compound; symmetry; system; functional; result
orthorhombic Ga7Ag5Ca; Imm2, no. 44; -; DFT-r2SCAN; N(EF) 0.27 per eV per atom
trigonal V6N; P-31m, no. 162; in the Mn6N lattice; MACE-MPA-0 (machine-learned potential); softest optical mode frequency at q = 0 (negative if unstable) -58.09 cm⁻¹